crystal  space group  theory  result
SmY15O24  C2  DFT-r2SCAN  unit-cell volume 1202 Å³; number of formula units Z 2
NbCo2  Fd-3m  DFT-HSE06  unit-cell volume (24 atoms) 294.5 Å³